Calculated properties

CrNbF6 (I4/mmm) by r2SCAN+U -> total magnetic moment per atom 0.00 μB per atom